{"compound": "MoTe2, doped with 10^16.5 cm⁻³ Ti, grown at 800 °C with anion share 1 and 10^−4 bar of hydrogen, annealed at 600 °C", "method": "VASP (PBEsol with hybrid band edges)", "log₁₀ solid solubility (cm⁻³)": 19.45, "solute supersaturation Δμ [eV]": -0.786}